First-principles data

## tetragonal Ca1 Ga1 Ir2 Si1 (space group P4/nmm)
PET-MAD-S 1.6 (machine-learned potential) results
unit-cell volume (Z = 2): 172.7 Å³
volume per atom: 17.27 Å³

## triclinic S1 Te1 (space group P1)
DFT-PBEsol results
cell volume V (Z = 3): 156.7 Å³

## hexagonal Ge1 Ni6 Si2 (space group P-6)
DFT-r2SCAN results
volume of the unit cell: 99.49 Å³
number of atoms in the cell: 9

## hexagonal Ba1 Mg6 Zn4 (space group P-6m2)
DFT-r2SCAN results
volume of the unit cell: 240.1 Å³
number of atoms in the cell: 11
volume per atom: 21.83 Å³

## trigonal Ba1 Mg1 O2 (space group P3121)
DFT-r2SCAN results
unit cell volume: 203.7 Å³
number of formula units Z: 3

## orthorhombic Cd1 Pb2 S2 Se1 (space group Imm2)
DFT-HSE06 results
unit-cell volume: 305.8 Å³
number of atoms in the cell: 12

## tetragonal Mg1 N4 Ti4 (space group I4/mmm)
DFT-PBEsol results
volume of the unit cell (18 atoms): 188.3 Å³

## Rb2CuInF6 (space group Fm-3m)
DFT-PBEsol results
volume of the unit cell: 624.9 Å³
number of formula units Z: 4
volume per atom: 15.62 Å³

## orthorhombic Hf2 N1 Zr1 (space group Pnna)
PET-MAD-S 1.6 (machine-learned potential) results
volume of the unit cell (Z = 4): 280.7 Å³

## orthorhombic Al1 Ru6 Si2 Ti3 (space group Immm)
DFT-r2SCAN results
volume of the conventional unit cell: 322.6 Å³
number of atoms in the cell: 24

## orthorhombic Hf2 Ni4 Si4 Zr1 (space group Immm)
DFT-r2SCAN results
cell volume: 306.5 Å³
number of formula units Z: 2

## B2 rhodium aluminide (space group Pm-3m)
DFT-PBEsol results
unit-cell volume (2 atoms): 26.52 Å³
volume per atom: 13.26 Å³

## rutile-type tungsten dioxide
LDA+U results
conventional cell volume: 64.88 Å³
number of atoms in the cell: 6

## monoclinic Al1 N2 Tc1 (space group C2)
DFT-r2SCAN results
unit cell volume: 179.8 Å³
number of formula units Z: 4

## HfMn2As2 (space group I4/mmm)
DFT-r2SCAN results
conventional cell volume (10 atoms): 147.5 Å³

## orthorhombic Al1 Ga2 In1 Sb4 (space group Aem2)
DFT (LDA) results
conventional cell volume: 932.2 Å³
number of atoms in the cell: 32